| compound | symmetry | method | result |
|---|---|---|---|
| HfO$_{6}$Sr$_{2}$Zr | No. 51 | DFT-PBE | unit-cell volume 281.1 Å³; number of atoms in the cell 20 |
| Ge$_{8}$Pb$_{3}$Si | No. 1 | DFT-HSE06 | unit-cell volume 319.7 Å³; number of atoms in the cell 12; volume per atom 26.64 Å³ |
| O$_{8}$Si$_{3}$Sn | No. 42 | MACE-MPA-0 (machine-learned potential) | unit-cell volume 970.3 Å³; number of formula units Z 4 |
| CuPd3 | I4/mmm | PET-OMat-S (machine-learned potential) | unit-cell volume 116.1 Å³; number of atoms in the cell 8 |
| CuRhTi$_{2}$ | No. 123 | DFT-r2SCAN | unit-cell volume (Z = 1) 58.04 Å³ |
| Be$_{3}$MgPo$_{4}$ | No. 215 | DFT-PBEsol | unit-cell volume (Z = 1) 219.7 Å³ |
| I$_{5}$K$_{2}$Mn | No. 107 | DFT-HSE06 | unit-cell volume 711.9 Å³; number of formula units Z 2 |
| Br$_{3}$GaSn | No. 148 | optB86b-vdW | unit-cell volume (hexagonal axes, Z = 6) 1042 Å³ |